Calculated properties

trigonal praseodymium oxyselenide (Pr₂O₂Se) in P3̄m1 was studied in r²SCAN, where its vibrational entropy at 50 K equals 11.5 J/(mol K), its vibrational entropy at 100 K equals 42.0 J/(mol K), its vibrational entropy at 200 K equals 97.5 J/(mol K), its vibrational entropy at 298 K equals 139.0 J/(mol K), its vibrational entropy at 600 K equals 220.5 J/(mol K) and its vibrational entropy at 1000 K equals 283.0 J/(mol K).

orthorhombic calcium silver antimonide CaAgSb in Pnma was studied in r²SCAN, where its vibrational entropy at 50 K equals 22.5 J/(mol K), its vibrational entropy at 100 K equals 55.8 J/(mol K), its vibrational entropy at 200 K equals 101.1 J/(mol K), its vibrational entropy at 298 K equals 129.6 J/(mol K), its vibrational entropy at 600 K equals 181.2 J/(mol K) and its vibrational entropy at 1000 K equals 219.3 J/(mol K).

Heusler Ru₂CrGe was studied in r²SCAN, where its vibrational entropy at 50 K equals 4.4 J/(mol K), its vibrational entropy at 100 K equals 25.6 J/(mol K), its vibrational entropy at 200 K equals 72.8 J/(mol K), its vibrational entropy at 298 K equals 107.6 J/(mol K), its vibrational entropy at 600 K equals 174.0 J/(mol K) and its vibrational entropy at 1000 K equals 224.4 J/(mol K).

trigonal Ba₆N₃HCl₂ in P3̄m1 was studied in r²SCAN+rVV10, where its vibrational entropy at 50 K equals 71 J/(mol K), its vibrational entropy at 100 K equals 184 J/(mol K), its vibrational entropy at 200 K equals 343 J/(mol K), its vibrational entropy at 298 K equals 450 J/(mol K), its vibrational entropy at 600 K equals 649 J/(mol K) and its vibrational entropy at 1000 K equals 799 J/(mol K).

Within r²SCAN, monoclinic nickel germanide Ni₁₉Ge₁₂ in C2 is found to have a vibrational entropy at 50 K of 87 J/(mol K), a vibrational entropy at 100 K of 310 J/(mol K), a vibrational entropy at 200 K of 707 J/(mol K), a vibrational entropy at 298 K of 986 J/(mol K), a vibrational entropy at 600 K of 1507 J/(mol K) and a vibrational entropy at 1000 K of 1897 J/(mol K).

trigonal SnB₂O₃F₂ in P31m was studied in r²SCAN+rVV10, where its vibrational entropy at 50 K equals 8.8 J/(mol K), its vibrational entropy at 100 K equals 31.2 J/(mol K), its vibrational entropy at 200 K equals 77.6 J/(mol K), its vibrational entropy at 298 K equals 119.2 J/(mol K), its vibrational entropy at 600 K equals 221.6 J/(mol K) and its vibrational entropy at 1000 K equals 312.8 J/(mol K).

trigonal chromium uranium oxide Cr₂UO₆ in P3̄1m was studied in r²SCAN+U, where its vibrational entropy at 50 K equals 6.3 J/(mol K), its vibrational entropy at 100 K equals 27.9 J/(mol K), its vibrational entropy at 200 K equals 90.9 J/(mol K), its vibrational entropy at 298 K equals 150.3 J/(mol K), its vibrational entropy at 600 K equals 284.4 J/(mol K) and its vibrational entropy at 1000 K equals 394.2 J/(mol K).

Within r²SCAN, CsCl-type RuGa is found to have a vibrational entropy at 50 K of 5.0 J/(mol K), a vibrational entropy at 100 K of 20.4 J/(mol K), a vibrational entropy at 200 K of 47.0 J/(mol K), a vibrational entropy at 298 K of 65.2 J/(mol K), a vibrational entropy at 600 K of 99.0 J/(mol K) and a vibrational entropy at 1000 K of 124.2 J/(mol K).

Within r²SCAN+rVV10, tetragonal Mg₂SnSiAs₄ in I4̄ is found to have a vibrational entropy at 50 K of 30.4 J/(mol K), a vibrational entropy at 100 K of 85.6 J/(mol K), a vibrational entropy at 200 K of 181.6 J/(mol K), a vibrational entropy at 298 K of 250.4 J/(mol K), a vibrational entropy at 600 K of 382.4 J/(mol K) and a vibrational entropy at 1000 K of 483.2 J/(mol K).

Within r²SCAN, half-Heusler MgNiSb in F-43m is found to have a vibrational entropy at 50 K of 7.2 J/(mol K), a vibrational entropy at 100 K of 28.8 J/(mol K), a vibrational entropy at 200 K of 67.8 J/(mol K), a vibrational entropy at 298 K of 94.8 J/(mol K), a vibrational entropy at 600 K of 145.2 J/(mol K) and a vibrational entropy at 1000 K of 183.0 J/(mol K).

Within r²SCAN+U, monoclinic nickel(II) pyrovanadate (Ni₂V₂O₇) in C2/m is found to have a vibrational entropy at 50 K of 13 J/(mol K), a vibrational entropy at 100 K of 53 J/(mol K), a vibrational entropy at 200 K of 141 J/(mol K), a vibrational entropy at 298 K of 216 J/(mol K), a vibrational entropy at 600 K of 376 J/(mol K) and a vibrational entropy at 1000 K of 508 J/(mol K).

tetragonal LiSiBO₄ in I4̄ was studied in r²SCAN, where its vibrational entropy at 50 K equals 1.4 J/(mol K), its vibrational entropy at 100 K equals 11.2 J/(mol K), its vibrational entropy at 200 K equals 42.0 J/(mol K), its vibrational entropy at 298 K equals 74.9 J/(mol K), its vibrational entropy at 600 K equals 161.0 J/(mol K) and its vibrational entropy at 1000 K equals 240.1 J/(mol K).

anhydrite III (anhydrous calcium sulfate) (CaSO4) in P6₄22 was studied in r²SCAN, where its vibrational entropy at 50 K equals 7.8 J/(mol K), its vibrational entropy at 100 K equals 30.0 J/(mol K), its vibrational entropy at 200 K equals 73.8 J/(mol K), its vibrational entropy at 298 K equals 109.2 J/(mol K), its vibrational entropy at 600 K equals 189.0 J/(mol K) and its vibrational entropy at 1000 K equals 258.0 J/(mol K). In the lab, it shows a standard entropy of 108.4 J/(mol K) (soluble β, 298.15 K).

Within r²SCAN, Sr2AgSbO6 in P21/c is found to have a vibrational entropy at 50 K of 18 J/(mol K), a vibrational entropy at 100 K of 63 J/(mol K), a vibrational entropy at 200 K of 152 J/(mol K), a vibrational entropy at 298 K of 225 J/(mol K), a vibrational entropy at 600 K of 379 J/(mol K) and a vibrational entropy at 1000 K of 501 J/(mol K).

Within r²SCAN, monoclinic calcium arsenide CaAs₂ in P2₁/m is found to have a vibrational entropy at 50 K of 12.0 J/(mol K), a vibrational entropy at 100 K of 37.8 J/(mol K), a vibrational entropy at 200 K of 79.5 J/(mol K), a vibrational entropy at 298 K of 107.1 J/(mol K), a vibrational entropy at 600 K of 158.1 J/(mol K) and a vibrational entropy at 1000 K of 195.9 J/(mol K).

Within r²SCAN, monoclinic barium magnesium gallium nitride BaMg₂Ga₂N₄ in Cm is found to have a vibrational entropy at 50 K of 10.8 J/(mol K), a vibrational entropy at 100 K of 42.3 J/(mol K), a vibrational entropy at 200 K of 114.3 J/(mol K), a vibrational entropy at 298 K of 176.4 J/(mol K), a vibrational entropy at 600 K of 311.4 J/(mol K) and a vibrational entropy at 1000 K of 421.2 J/(mol K).

Within r²SCAN+rVV10, cubic potassium thioarsenite (K₃AsS₃) in P2₁3 is found to have a vibrational entropy at 50 K of 38.5 J/(mol K), a vibrational entropy at 100 K of 101.5 J/(mol K), a vibrational entropy at 200 K of 196.7 J/(mol K), a vibrational entropy at 298 K of 260.4 J/(mol K), a vibrational entropy at 600 K of 378.7 J/(mol K) and a vibrational entropy at 1000 K of 466.9 J/(mol K).

Within r²SCAN, Y3NiAlS7 in P63 is found to have a vibrational entropy at 50 K of 26 J/(mol K), a vibrational entropy at 100 K of 98 J/(mol K), a vibrational entropy at 200 K of 236 J/(mol K), a vibrational entropy at 298 K of 340 J/(mol K), a vibrational entropy at 600 K of 536 J/(mol K) and a vibrational entropy at 1000 K of 686 J/(mol K).

monoclinic Ca₆Bi₂AsP in P2₁/c was studied in r²SCAN+rVV10, where its vibrational entropy at 50 K equals 64 J/(mol K), its vibrational entropy at 100 K equals 158 J/(mol K), its vibrational entropy at 200 K equals 298 J/(mol K), its vibrational entropy at 298 K equals 390 J/(mol K), its vibrational entropy at 600 K equals 560 J/(mol K) and its vibrational entropy at 1000 K equals 686 J/(mol K).

Within r²SCAN+U, tetragonal lithium manganese vanadium fluoride LiMnVF₆ in P4₂nm is found to have a vibrational entropy at 50 K of 12.6 J/(mol K), a vibrational entropy at 100 K of 52.2 J/(mol K), a vibrational entropy at 200 K of 138.6 J/(mol K), a vibrational entropy at 298 K of 208.8 J/(mol K), a vibrational entropy at 600 K of 351.9 J/(mol K) and a vibrational entropy at 1000 K of 462.6 J/(mol K).

hexagonal silver cobalt sulfide AgCoS₂ in P6₃/mmc was studied in r²SCAN, where its vibrational entropy at 50 K equals 16.4 J/(mol K), its vibrational entropy at 100 K equals 38.0 J/(mol K), its vibrational entropy at 200 K equals 79.2 J/(mol K), its vibrational entropy at 298 K equals 111.6 J/(mol K), its vibrational entropy at 600 K equals 176.4 J/(mol K) and its vibrational entropy at 1000 K equals 226.4 J/(mol K).

Within r²SCAN, monoclinic calcium manganese sulfide Ca₅MnS₆ in C2/m is found to have a vibrational entropy at 50 K of 22 J/(mol K), a vibrational entropy at 100 K of 96 J/(mol K), a vibrational entropy at 200 K of 244 J/(mol K), a vibrational entropy at 298 K of 349 J/(mol K), a vibrational entropy at 600 K of 550 J/(mol K) and a vibrational entropy at 1000 K of 701 J/(mol K).

rhombohedral strontium lanthanum hafnium oxide SrLa₂HfO₆ in R3 was studied in r²SCAN, where its vibrational entropy at 50 K equals 23 J/(mol K), its vibrational entropy at 100 K equals 73 J/(mol K), its vibrational entropy at 200 K equals 170 J/(mol K), its vibrational entropy at 298 K equals 248 J/(mol K), its vibrational entropy at 600 K equals 406 J/(mol K) and its vibrational entropy at 1000 K equals 529 J/(mol K).

monoclinic lanthanum titanium oxide La₂Ti₄O₁₁ in C2/c was studied in r²SCAN, where its vibrational entropy at 50 K equals 20 J/(mol K), its vibrational entropy at 100 K equals 78 J/(mol K), its vibrational entropy at 200 K equals 209 J/(mol K), its vibrational entropy at 298 K equals 325 J/(mol K), its vibrational entropy at 600 K equals 576 J/(mol K) and its vibrational entropy at 1000 K equals 784 J/(mol K).